DFT results

## O₆PbRa₂Sb [Fm-3m]
DFT-r2SCAN results
remark: One compound that might be among its lowest competing phases, Ra32Pb25Sb7O96 (structure by analogy, space group Cmmm, with 160 atoms in its primitive cell), went uncalculated, so the energy above the hull may be too low
energy above the convex hull: 0.0 meV atom⁻¹